Crystal, System, Theory, Remark, Result
amorphous SiO2, "Te on Si's site, mean over sites, Fermi level at the valence band's top, against trigonal Te and Si", r2SCAN meta-GGA, the same calculation in HSE06 failed its lab check; a learned potential made the glass, defect formation enthalpy in charge state +2 6.88 eV; defect formation enthalpy in charge state +1 6.25 eV; defect formation enthalpy in charge state 0 6.68 eV; defect formation enthalpy in charge state -1 11.52 eV
a-Nb28.57O71.43, "substitutional chlorine on the oxygen site (Cl_O), mean over sites, Fermi level at the valence band's top, against Cl2 molecules and O2 molecules", r2SCAN meta-GGA, the same calculation in HSE06 failed its lab check; a learned potential made the glass, defect formation enthalpy in charge state +1 -0.23 eV; defect formation enthalpy in charge state 0 2.71 eV; defect formation enthalpy in charge state -1 5.79 eV